DFT results

Sc₃InAl₂N₆ (No. 47) by DFT-r2SCAN -> cell volume V 128.4 Å³, number of formula units Z 1, volume per atom 10.70 Å³
RbLi₂F₃ (No. 139) by DFT-PBEsol -> cell volume V (Z = 2) 145.9 Å³
HfV₂TaC₄ (No. 25) by SOGGA -> cell volume V (8 atoms) 81.20 Å³
Nb₂WB₆ (No. 166) by DFT-PBEsol -> cell volume V (hexagonal axes) 241.4 Å³, number of atoms in the cell 27
Al₄PBiSb₂ (No. 160) by DFT-PBEsol -> cell volume V (hexagonal axes) 659.2 Å³, number of atoms in the cell 24
Sc₃Zr₄S₇ (No. 174) by r2SCAN+rVV10 -> cell volume V (14 atoms) 249.3 Å³
δ-TiCu by DFT-PBE -> cell volume V (Z = 1) 28.72 Å³
tetragonal BiOI by r2SCAN+D4 -> cell volume V (6 atoms) 149.3 Å³
Cs2MnBr4 (I4/mmm) by DFT-r2SCAN (remark: not the ground state) -> cell volume V 522.2 Å³, number of formula units Z 2
CaAgP (No. 194) by DFT-HSE06 -> cell volume V 126.2 Å³, number of formula units Z 2
TiTaWVC₂ (No. 6) by DFT-r2SCAN -> cell volume V 149.9 Å³, number of formula units Z 2
Ga3AlSb4 (R3m) by DFT-PBEsol -> cell volume V (hexagonal axes) 690.8 Å³, number of formula units Z 3
beta-GeTe by DFT-PBEsol -> cell volume V (8 atoms) 205.8 Å³, volume per atom 25.72 Å³
Sr8AgIn2 (C2/m) by DFT-r2SCAN -> cell volume V 896.7 Å³, number of atoms in the cell 22, volume per atom 40.76 Å³
ordered In₀.₂Ga₀.₈As₀.₂Sb₀.₈ (No. 160) by DFT-HSE06 -> cell volume V (hexagonal axes) 867.8 Å³, number of atoms in the cell 30, volume per atom 28.93 Å³
Ca₃Cu₂Si₂ (No. 71) by DFT-r2SCAN -> cell volume V 314.0 Å³, number of atoms in the cell 14